Simulation summary

Q: What does r²SCAN give for V4AuAlSi2 in P-6m2?
A: The conventional cell volume (Z = 1) is 122.6 Å³ and the volume per atom is 15.33 Å³.

Q: What does r2SCAN+rVV10 give for BaBi2Ru8O24 in Cm?
A: The conventional cell volume (70 atoms) is 924.0 Å³.

Task: estimate the vdW-DF2 result for Ag2ZnSi2 in C2/m (remark: doubtful: this method may have relaxed the cell to another structure than the given one).
Answer: conventional cell volume 213.9 Å³ and number of formula units Z 2

Q: What does GGA-PBEsol give for sulphur in Pm-3m?
A: The conventional cell volume is 16.36 Å³ and the number of atoms in the cell is 1.

Task: estimate the GGA-PBEsol result for CsCl-type iron rhodium.
Answer: conventional cell volume 26.32 Å³ and number of atoms in the cell 2

Task: estimate the r2SCAN+rVV10 result for K5InSe4 in P21/m.
Answer: conventional cell volume 662.2 Å³ and number of atoms in the cell 20

Task: estimate the r²SCAN result for Sc4MgAgGa2 in R-3m.
Answer: conventional cell volume (hexagonal axes, 24 atoms) 475.4 Å³

Task: estimate the MACE-MPA-0 (machine-learned potential) result for Ga4Al2N3P3 in Cm.
Answer: conventional cell volume (24 atoms) 374.5 Å³ and volume per atom 15.60 Å³